Simulation summary

Formula, Space group, Case, Theory, Remark, Result
Co5 La12 S1, "C2/m, No. 12", -, r²SCAN+rVV10, -, nearest-neighbour bond length d(La–Co) 2.48 Å; nearest-neighbour bond length d(La–S) 2.85 Å
Br3 Cl3 I1 Nb3 Se1, "P3m1, No. 156", -, r²SCAN+rVV10, -, Br quadrupolar coupling constant C_Q (absolute value) 131 MHz; highest Br NQR frequency 74.3 MHz; principal component of the electric field gradient at the chlorine site -5.41 ×10²¹ V/m²; η of the EFG at Cl 0.21; Cl quadrupolar coupling constant C_Q (absolute value) 10.7 MHz; highest Cl NQR frequency 5.38 MHz
Cd2 Se1 Te1, "I-42d, No. 122", substitutional Sm impurity at the Cd site (Sm_Cd), r²SCAN+rVV10 with HSE06 band edges, 4f levels left out, (+/0) CTL above the VBM 1.45 eV; donor ionization energy (+/0) 0.01 eV
Ca4 Cu2 Mg3, "C2/m, No. 12", -, r²SCAN, -, optical absorption per unit volume of a small spherical particle in water between 400 and 700 nm 43 μm²/μm³; optical absorption per unit volume of a small spherical particle in water between 700 and 1350 nm 4.0 μm²/μm³
Cr6 Ru1 Si1, "Pm-3, No. 200", -, r²SCAN, -, ω_p 0.84 eV; root-mean-square Fermi velocity 1.55 ×10⁵ m/s; ρ_0 × λ 121 ×10⁻¹⁶ Ω m²
Ru12 Sc2 Si7, "P-6, No. 174", -, r²SCAN, -, V/N 14.4 A^3/atom
wurtzite AlN, "P63mc, No. 186", substitutional Ga impurity at the Al site adjacent to a substitutional C impurity at the N site (Ga_Al–C_N), HSE06, -, metastable (4+/3+) CTL above the VBM 0.34 eV; metastable (4+/3+) CTL below the CBM 5.26 eV; metastable (3+/2+) CTL above the VBM 0.86 eV; metastable (3+/2+) CTL below the CBM 4.74 eV
Ca2 Rh1 Si2, "C2/m, No. 12", -, r²SCAN, -, 11 component of the elastic stiffness tensor in Voigt notation 87.2 GPa; 12 component of the elastic stiffness tensor in Voigt notation 49.2 GPa; 13 component of the elastic stiffness tensor in Voigt notation 36.6 GPa; 22 component of the elastic stiffness tensor in Voigt notation 146 GPa; 23 component of the elastic stiffness tensor in Voigt notation 42.2 GPa; 33 component of the elastic stiffness tensor in Voigt notation 156 GPa
LiLa2VO6, P-1, at 300 K, r²SCAN, -, lattice thermal conductivity along the a axis 4.8 W/m·K; b-direction phonon thermal conductivity k_ph 4.6 W/m·K; c-axis lattice thermal conductivity 2.5 W/m·K
Br8 H2 K1 Mo1, "P-1, No. 2", -, HSE06, -, max abs(m) in Mo atomic spheres 0.81 Bohr magnetons
Co1 Nb1 V1, "Amm2, No. 38", -, r²SCAN, -, elastic shear modulus 72 GPa; elastic modulus 193 GPa
Eu1 F6 Si1, "R-3m, No. 166", -, r²SCAN, -, average Eu Bader charge 1.77 e; average Si Bader charge 3.42 e; average F Bader charge -0.86 e
D022 NbPd3, I4/mmm, -, r²SCAN, "metallic, and in good metals electrons carry most of the heat", electronic contribution to the thermal conductivity at room temperature (Wiedemann–Franz law) 56 W/m·K; Pugh's ratio B/G 2.51; longitudinal elastic wave velocity (v_l) 5.45 km/s; v_t 2.78 km/s; Debye velocity 3.11 km/s; Debye temperature 374 K; minimum phonon thermal conductivity 0.99 W/m·K
Er3 Ge13 Os4, "Pm-3n, No. 223", osmium-189 Mössbauer spectra, r²SCAN, -, Os isomer shift relative to a ¹⁸⁹Ir source 0.32 mm/s
amorphous In92Hf8 oxide, -, -, r²SCAN+rVV10, a learned potential made the glass, ⟨Z*⟩ of Hf 4.90 e; ⟨Z*⟩ of In 3.28 e; ⟨Z*⟩ of O -2.22 e
L12 TiPt3, -, "substitutional Co impurity at the Pt site (Co_Pt), 1 out of 24", v2-sregTM, -, density of electronic states g(E) within roughly 0.4 eV on either side of the Fermi level 0.602 states/eV per atom